Simulation summary

C26H36NiO4P2 (P-1) | r²SCAN+rVV10 | electrons per atom (filled shells, Ni 3d) 8.4 | band centre from the valence band top (filled shells, Ni 3d) -2.12 eV | electrons per atom (filled shells, H 1s) 0.6 | band centre from the valence band top (filled shells, H 1s) -6.49 eV | electrons per atom (filled shells, C 2p) 2.9 | band centre from the valence band top (filled shells, C 2p) -5.98 eV
Y2AgSn3 (Fmmm) | DFT-r2SCAN | absorption of a small sphere in water (400 to 700 nm) 14 μm²/μm³ | absorption of a small sphere in water (700 to 1350 nm) 4.1 μm²/μm³
LaZnZr2N4 (Cmcm) | DFT-r2SCAN | electrons per atom (filled shells, La 5d) 1.5 | band centre from the Fermi level (filled shells, La 5d) -4.90 eV | electrons per atom (filled shells, La 4f) 0.3 | band centre from the Fermi level (filled shells, La 4f) -3.61 eV | electrons per atom (filled shells, Zn 3d) 9.9 | band centre from the Fermi level (filled shells, Zn 3d) -8.84 eV
gamma-MoC | DFT-r2SCAN | spin polarisation of the current, negative for the minority spin 0.00 % | lowest plasma frequency of any direction 3.90 eV | highest plasma frequency of any direction 4.39 eV | resistivity times mean free path 17.2 10⁻¹⁶ Ω m² | resistivity times mean free path, along the best axis 15.9 10⁻¹⁶ Ω m² | resistivity times mean free path, along the worst axis 20.6 10⁻¹⁶ Ω m²
Fe2RuIn3 (P4/mmm) | AM05 | magnetic moment 0.66 μB/atom
PdInSn (P4_2/mmc) | HISS | density of states within about 0.2 eV of the Fermi level 0.278 states/eV per atom
HfFe4Al (F-43m) | DFT-r2SCAN | bulk modulus 136 GPa
Cu2SiS3 (Cmc2_1), Si_Cu defect, at the chemical potential limit most favorable to the defect | r²SCAN with HSE06 band edges (remark: further charges may be stable) | formation energy with Fermi level at valence band top (charge +3) 1.33 eV | formation energy with Fermi level at valence band top (charge +2) 1.73 eV | formation energy with Fermi level at valence band top (charge +1) 1.91 eV | formation energy with Fermi level at valence band top (charge 0) 3.46 eV | formation energy with Fermi level at valence band top (charge -1) 5.01 eV
BaCuP (P63/mmc) | r²SCAN + spin-orbit coupling (remark: The undoped crystal's own electrons and holes change the coefficient by 10 μV/K or more up to 10²⁰ per cm³ at 300 K, up to 10²¹ at 600 K and up to 10²¹ at 900 K, and the second set's often at heavier doping and lower temperature too. Those values, of which some even have their sign reversed, hang on the overlap, and on giving electrons and holes the same relaxation time. r2SCAN can close a real gap. HSE06 gives these bands no gap) | undoped Seebeck coefficient (a, 300 K) 6 μV/K | undoped Seebeck coefficient (a, 600 K) 12 μV/K | undoped Seebeck coefficient (a, 900 K) 18 μV/K | undoped Seebeck coefficient (c, 300 K) -37 μV/K | undoped Seebeck coefficient (c, 600 K) -68 μV/K | undoped Seebeck coefficient (c, 900 K) -90 μV/K
FeCo3Ir4 (I4/mmm) | DFT-r2SCAN | plasma frequency 5.81 eV | rms Fermi velocity 4.21 ×10⁵ m/s | resistivity times mean free path 6.93 ×10⁻¹⁶ Ω m² | lowest plasma frequency 4.98 eV | highest plasma frequency 6.19 eV | resistivity times mean free path along best axis 6.26 ×10⁻¹⁶ Ω m²
Ru4CuGa5 (P4/mmm) | DFT-r2SCAN | interband ε2 (0.5 eV) 82 | interband ε2 (0.75 eV) 26 | interband ε2 (1 eV) 16 | interband ε2 (1.25 eV) 13 | interband ε2 (1.5 eV) 9.1 | interband ε2 (2 eV) 11
Pm-3m Ca3BiN(110) on F-43m GaAs(110) | r²SCAN+rVV10 | work of separation 0.615 J/m² | shortest distance across 2.88 Å | interface dipole -1.90 eV
Pm-3m TmAu(110) on Pnma TiSi(001), fit 3 | r²SCAN+rVV10 | work of separation 2.36 J/m² | shortest distance across 2.52 Å | contact potential -0.409 eV
SrP (P-62m), Va_P^{0} defect, 2e (0, 0, 0.31), P-rich environment | r²SCAN+rVV10 | unrelaxed formation energy 2.70 eV
Lu2RuB6 (Pbam) | DFT-r2SCAN | density 9.38 g/cm³ | energy above competing phases -75 meV/atom | cohesive energy 6.58 eV/atom | states at Fermi level 0.09 per eV per atom
UCoP2 (P4/nmm) | DFT-r2SCAN | interband ε2 (3 eV) 15 | interband ε2 (5 eV) 9.4
C11H18F3NO3 (P2_1/m) | DFT-HSE06 | calculated band gap 5.54 eV
GeSnO4 (C2) | DFT-PBEsol | calculated band gap 2.48 eV
AuBi2Te (R-3m) | r²SCAN+rVV10 | states at the Fermi level 0.54 per eV per atom
Ba3Au3Zn (C2/m) | DFT-r2SCAN | field gradient Vzz (Zn) 6.53 ×10²¹ V/m² | field gradient's asymmetry (Zn) 0.18 | quadrupole coupling size (Zn) 19.2 MHz | highest NQR line (Zn) 5.74 MHz
V13Al3 (Amm2) | DFT-r2SCAN | magnetic moment 0.00 μB/atom
BaCa3Pd (Pm-3m) | DFT-r2SCAN | mean Bader charge (Ba) 0.62 e | mean Bader charge (Ca) 1.03 e | mean Bader charge (Pd) -3.72 e
Zr2TiPt4Si4 (Immm), +1.2% axial strain in the [010] direction | PBEsol+DMFT | largest lasting moment of a d shell in the paramagnet 0.250 μB | largest instantaneous moment of a d shell 1.629 μB | mass enhancement of the quasiparticles 1.113
RbAgPuBr6 (P-31c) | r²SCAN+U | other spins edge below the valence band top 0.09 eV | other spins edge above the conduction band bottom 1.26 eV